Q: What does r2SCAN meta-GGA give for CeCd (P4/mmm)?
A: The cohesive energy Ec is 2.78 eV/atom and the density ρ is 7.16 g cm⁻³.

Q: What does r2SCAN meta-GGA give for K2GaNp3O12 (C2/m)?
A: The cohesive energy Ec is 5.50 eV/atom, the density ρ is 5.67 g cm⁻³ and the E_form (SOC) is -2.685 eV/atom.

Q: What does r2SCAN meta-GGA give for Ce2(CN2)3 (C2/m)?
A: The cohesive energy Ec is 6.26 eV/atom and the density ρ is 4.16 g cm⁻³.

Q: What does r2SCAN+rVV10 give for AgPuI4 (P2/m)?
A: The cohesive energy Ec is 3.13 eV/atom, the density ρ is 6.25 g cm⁻³ and the E_form (SOC) is -0.982 eV/atom.

Task: estimate the r2SCAN meta-GGA result for Rb2Rh2NpS6 (C2/m).
Answer: cohesive energy Ec 4.36 eV/atom and density ρ 5.04 g cm⁻³

Task: estimate the AFQMC result for LiAlTe2 (P3m1).
Answer: cohesive energy Ec 3.235 eV/atom

Q: What does r2SCAN+rVV10 give for NpTeCl9 (P-1)?
A: The cohesive energy Ec is 3.03 eV/atom, the density ρ is 3.58 g cm⁻³ and the E_form (SOC) is -1.316 eV/atom.